First-principles data

crystal	space group	system	theory	long-wave refractive index by independent particles	long-wave birefringence by independent particles
CaBa2B2N4	R-3m	gap: HSE06, wavelength: 589, thickness: 500	r2SCAN with independent particles and HSE06's gap, at long wavelengths	2.05	0.039